First-principles data

Calculations on Ba2GaGeN (space group P21/m) with r²SCAN + SOC (remark: The undoped crystal's own electrons and holes change the coefficient by 10 μV/K or more up to 10¹⁹ per cm³ at 300 K, up to 10²⁰ at 600 K and up to 10²⁰ at 900 K, and the second set's often at heavier doping and lower temperature too. Those values hang on the gap, and on giving electrons and holes the same relaxation time. r2SCAN usually makes a gap too narrow. HSE06 gives these bands a gap of 0.37 eV) yield a S (undoped, 300 K) of 127 uV/K, a S (undoped, 600 K) of 79 uV/K and a S (undoped, 900 K) of 56 uV/K.
Calculations on GaCo2Y2 (space group Immm) with r²SCAN yield an electric field gradient Vzz at Y of 7.67 ×10²¹ V/m², an electric field gradient asymmetry η at the yttrium nucleus of 0.82, an electric field gradient Vzz at Co of -3.57 ×10²¹ V/m², an electric field gradient asymmetry η at the cobalt nucleus of 0.34, a magnitude of the Co quadrupole coupling constant of 36.3 MHz and a position of the highest-frequency peak in the cobalt NQR spectrum of 7.69 MHz.
With r²SCAN, we obtain for ZnKBP2O8 (space group C2/c) a ⟨q_Bader⟩(K) of 0.90 e, a ⟨q_Bader⟩(Zn) of 1.41 e, a ⟨q_Bader⟩(B) of 2.47 e, a ⟨q_Bader⟩(P) of 3.90 e and a ⟨q_Bader⟩(O) of -1.57 e.
With r²SCAN, we obtain for a (10-11)-oriented surface of Nb10Si7 (space group P-31m) (terminated by Nb over Si) a direction-averaged surface stress (tensile positive) of 2.6 N/m.
With HSE06 + SOC, we obtain for hole-type charge carriers in AuAgTeSe3 (space group P2_1/m) a thermopower S with 1e+18 carriers/cm³ at 300 K of 393 uV/K, a thermopower S with 1e+19 carriers/cm³ at 300 K of 212 uV/K, a thermopower S with 1e+20 carriers/cm³ at 300 K of 78 uV/K and a thermopower S with 1e+21 carriers/cm³ at 300 K of 25 uV/K.
With r²SCAN+rVV10, we obtain for C10H8F3NO3S (space group P2_1) a mean atoms-in-molecules (AIM) basin volume for C of 8.7 Å3, a mean atoms-in-molecules (AIM) basin volume for H of 6.1 Å3, a mean atoms-in-molecules (AIM) basin volume for O of 16.9 Å3, a mean atoms-in-molecules (AIM) basin volume for N of 11.1 Å3, a mean atoms-in-molecules (AIM) basin volume for S of 14.8 Å3 and a mean atoms-in-molecules (AIM) basin volume for F of 14.7 Å3.
With r²SCAN, we obtain for a neutral Sb-on-In antisite defect (site 4 of 5) in ordered InP0.8Sb0.2 (space group Cm) (30-site supercell, all Δμ = 0 relative to the elemental phases) a formation energy of 2.21 eV.
With PET-OMAD-S (machine-learned potential), we obtain for ZnRb2GeTe4 (space group I-42m) a lowest Γ-point phonon frequency excluding acoustic modes (imaginary reported as negative) of 42.54 1/cm.
Calculations on Ni4Nb (space group Imma) with r²SCAN yield an enthalpy of formation of -0.17 eV/atom.
Calculations on Rb2SeI6 (space group Fm-3m) with TASK (remark: doubtful) yield a directionally averaged hole effective mass (harmonic mean) of 0.961 m0.
Calculations on ordered Hg0.5Zn0.5Se (space group Pna2_1) with r²SCAN+rVV10 yield a vibrational Helmholtz energy A_vib at 50 K of 22 meV per atom, a vibrational Helmholtz energy A_vib at 100 K of 14 meV per atom, a vibrational Helmholtz energy A_vib at 200 K of -14 meV per atom, a vibrational Helmholtz energy A_vib at 298 K of -53 meV per atom, a vibrational Helmholtz energy A_vib at 600 K of -218 meV per atom and a vibrational Helmholtz energy A_vib at 1000 K of -496 meV per atom.
With r²SCAN, we obtain for ZrSc5C4 (space group C2/m) an elastic constant C44 of 74.0 GPa, an elastic constant C55 of 70.3 GPa, an elastic constant C66 of 95.1 GPa, an elastic constant C15 of -2.4 GPa, an elastic constant C25 of -4.5 GPa and an elastic constant C35 of -2.1 GPa.
Calculations on MgAl2TiO6 (space group R3) (-3.6% uniaxial strain along [0001]) with rigid-ion Morse (force field) yield a V/N of 9.2 Å³/atom.
Calculations on NpPd2Si2 (space group I4/mmm) with GGA-PBEsol (remark: not the ground state) yield a V/N of 16.5 Å³/atom.
Calculations on amorphous Hf0.85Al0.15OxNy (N/(N+O) = 0.15) with r²SCAN (remark: a learned potential made the glass) yield a static k value of 19.743.
With r²SCAN, we obtain for Co2MgY3 (space group P4/mmm) a CIE 1976 lightness of 76, a CIE a* of 0.00, a CIELAB b* of 0.00 and a chroma C* of 1.
With r²SCAN, we obtain for Ga4Pt4Ba (space group P4_2/nmc) a V/N of 19.2 Å³/atom.
Calculations on Zr2NpLi2S6 (space group C2/m) with r²SCAN yield a total magnetic moment per atom of 0.00 μB per atom.
Calculations on H at an interstitial site in Na3SiSe4 (space group P2_1/c) with r²SCAN+rVV10 with HSE06 band edges yield an E_ZPL (electron capture, initial charge 0) of 1.61 eV, a dFC (electron capture, initial charge state 0) of 0.79 eV, an average phonon energy ⟨ħω⟩ for electron trapping at a defect of charge 0 of 33 meV, a lower bound on the HR factor for electron capture at charge 0 of 24.1, a classical electron capture barrier ΔEb (initial charge 0) of 0.22 eV and a luminescence peak if a centre of charge 0 captures an electron radiatively of 0.83 eV.
With r²SCAN+rVV10, we obtain for ThTl4S4 (space group C2/m) an E above hull of 0.0 meV per atom, a cohesive energy per atom of 4.20 eV/atom, a ρ_calc of 7.61 g/cm³ and a SOC-corrected formation energy of -1.023 eV/atom.
With r²SCAN+rVV10, we obtain for C13H15NO5 (space group P-1) a conduction-band effective mass along the [1−10] axis of 2.5 m0 and an electron effective mass me* at 14° to [110] of 20 m0.
Calculations on AuK5As2 (space group P6_3/mmc) with r²SCAN+rVV10 yield a ⟨q_Bader⟩(K) of 0.73 e, a ⟨q_Bader⟩(Au) of -0.80 e and a ⟨q_Bader⟩(As) of -1.43 e.
With r²SCAN, we obtain for MgTeO4 (space group P2_1/c) a shear modulus of 97 GPa and a Young modulus of 238 GPa.
With HSE06, we obtain for Tb2Cs3Br9 (space group R-3c) (remark: 4f levels left out) a theoretical minimum direct energy gap of 5.11 eV.
With r²SCAN+rVV10, we obtain for ordered Ta0.5Nb0.5Se2 (space group P-6m2) a σ_abs/V for a small spherical nanoparticle in water at λ = 400–700 nm of 6.3 μm²/μm³ and a σ_abs/V for a small spherical nanoparticle in water at λ = 700–1350 nm of 2.8 μm²/μm³.
Calculations on Ta2Se (space group P4/nmm) with r²SCAN+rVV10 yield a DOS at the Fermi level (SOC included) of 0.61 per eV per atom.
With r²SCAN, we obtain for a (10-12)-oriented surface of ordered ScMg0.5Zn1.5 (space group P-3m1) (terminated by Sc2MgZn3 over Sc2MgZn3) a work function Φ of 3.89 eV.
With r²SCANh, we obtain for Zn2HfGeW2O12 (space group Pnc2) a total magnetic moment per atom of 0.00 μB per atom.
With r²SCAN, we obtain for Zn6RuMg2 (space group C2/m) a σ_abs/V for a small spherical nanoparticle in water at λ = 400–700 nm of 13 μm²/μm³ and a σ_abs/V for a small spherical nanoparticle in water at λ = 700–1350 nm of 4.1 μm²/μm³.
Calculations on RuBi3O7 (space group C222_1) with r²SCAN yield an E above hull of 14 meV per atom, a cohesive energy per atom of 4.24 eV/atom, a ρ_calc of 8.90 g/cm³ and a SOC-corrected formation energy of -1.100 eV/atom.
With r²SCAN, we obtain for PtHf3C (space group Cmcm) an intensity reflection coefficient at 450 nm of 46 %, an intensity reflection coefficient at 550 nm of 52 %, an intensity reflection coefficient at 633 nm of 55 % and an intensity reflection coefficient at 650 nm of 56 %.
With r²SCAN with HSE06 band edges, we obtain for the NbB2–InAlP2(001) interface (remark: this method failed a lab check: a barrier's change between two contacts on one III–V crystal; this method failed a lab check: a barrier's change between two nitrides or other such compounds on Si or Ge) a barrier height ΦBn of 0.99 eV and a barrier height ΦBp of 1.24 eV.